Calculations on CrCuGaO₄ (C222₁) with r2SCAN+U yield a magnitude of the Cr quadrupole coupling constant of 9.77 MHz and a highest zero-field quadrupole resonance frequency of the Cr nuclei of 4.96 MHz.

Calculations on Cd2TeS (P-4m2) with r2SCAN+rVV10 yield a magnitude of the S quadrupole coupling constant of 6.02 MHz and a highest zero-field quadrupole resonance frequency of the S nuclei of 3.01 MHz.

With r2SCAN+rVV10, we obtain for C₁₃H₇ClF₃NO₂S (P-1) a magnitude of the S quadrupole coupling constant of 35.3 MHz, a highest zero-field quadrupole resonance frequency of the S nuclei of 20.0 MHz, an electric field gradient (EFG) V_zz at chlorine nuclei of 35.1 ×10²¹ V/m², a quadrupole asymmetry parameter for chlorine of 0.14, a magnitude of the Cl quadrupole coupling constant of 69.3 MHz and a highest zero-field quadrupole resonance frequency of the Cl nuclei of 34.7 MHz.

With r2SCAN+rVV10, we obtain for As₄CeCs₂In₂ (C2/m) a magnitude of the In quadrupole coupling constant of 94.5 MHz and a highest zero-field quadrupole resonance frequency of the In nuclei of 15.0 MHz.

With r²SCAN, we obtain for Hf₄MnN₂ (Cmcm) a magnitude of the N quadrupole coupling constant of 0.332 MHz and a highest zero-field quadrupole resonance frequency of the N nuclei of 0.317 MHz.

With r²SCAN, we obtain for InSi₂Sr₂ (Cmmm) a magnitude of the In quadrupole coupling constant of 139 MHz, a highest zero-field quadrupole resonance frequency of the In nuclei of 22.0 MHz, an electric field gradient (EFG) V_zz at silicon nuclei of -2.43 ×10²¹ V/m² and a quadrupole asymmetry parameter for silicon of 0.44.